First-principles data

1. Ga4AlAs2Sb3 in Imm2: HISS calculated bandgap 1.13 eV
2. La2Tc2O7 in #227: HSE06 hybrid DFT calculated bandgap 2.77 eV
3. RbDyCdBr6 in #163: HSE06 hybrid DFT (remark: 4f levels left out) calculated bandgap 4.67 eV
4. ScHgZnAl in #216, fixed ScAgZnAl cell: HSE06 hybrid DFT calculated bandgap 0.00 eV
5. FeO in Fm-3m, on the r2SCAN+U structure: HSE06 hybrid DFT calculated bandgap 2.22 eV
6. FePdPt2 in #160: HSE06 hybrid DFT calculated bandgap 0.00 eV
7. Nb3Co in #223: MN12-SX calculated bandgap 0.00 eV
8. Rb2PbCe2S6 in #12: HSE06 hybrid DFT calculated bandgap 1.88 eV
9. Rb2NaFeO3 in #67: HSE06 hybrid DFT calculated bandgap 4.10 eV
10. rubidium hexafluoroscandate in #225: HSE06 hybrid DFT calculated bandgap 8.30 eV
11. BeCdGe2P4 in #121: HSE06 hybrid DFT calculated bandgap 0.95 eV
12. Cs3AsS4 in I-43m: HSE06 hybrid DFT calculated bandgap 3.43 eV
13. B7P2As3Sb2 in #160: SCAN calculated bandgap 0.56 eV
14. Ni8Rh2Ge in #12: HSE06 hybrid DFT calculated bandgap 0.00 eV
15. Li2PtH2 in Immm: HSE06 hybrid DFT calculated bandgap 0.00 eV
16. RbGaPH(11-20) surface in #156, 3.9 Å thick: HISS calculated bandgap 2.91 eV
17. Y3S2 in #166: r2SCAN+SOC calculated bandgap 0.00 eV
18. CsUBr6 in R-3m: HSE06 hybrid DFT calculated bandgap 2.58 eV
19. TiSb(PO4)3 in #161: HSE06 hybrid DFT calculated bandgap 4.52 eV
20. Fe2PuI8 in #12: r2SCAN+U+rVV10 calculated bandgap 0.41 eV
21. PbSnSe2 in #11, fixed PbSnS2 cell: r2SCAN+rVV10 calculated bandgap 0.20 eV
22. RhAu8 in #139: DFT-LDA calculated bandgap 0.00 eV
23. Nb2SiC in P63/mmc: AM05 calculated bandgap 0.00 eV
24. rubidium hexafluorotantalate(V) in #225, uniaxially strained by +1% along [111]: SCAN calculated bandgap 7.20 eV
25. CuGaI4 in #82: HSE06 hybrid DFT calculated bandgap 2.78 eV
26. Ag6AsPO8 in #146: GW (G0W0@PBE) calculated bandgap 1.44 eV
27. Sc4Hf9S24 in #12: r2SCAN+rVV10 calculated bandgap 0.92 eV
28. 1T-silicon ditelluride, -1.2% (0001) biaxial strain: M06-SX calculated bandgap 0.00 eV
29. SrSnS2 in R-3m: DD-r2SCANH calculated bandgap 2.13 eV
30. Ti7OsS24 in #8: HSE06 hybrid DFT calculated bandgap 1.42 eV
31. (La0.625Gd0.375)2O3 in #206, random alloy: HSE06 hybrid DFT calculated bandgap 5.01 eV
32. ZrIr2Cu in #123: HSE12s calculated bandgap 0.00 eV